Calculated properties

According to DFT (r2SCAN), TiP in P63/mmc has a smallest cell that fits diamond(001) within 2% of 114 Å².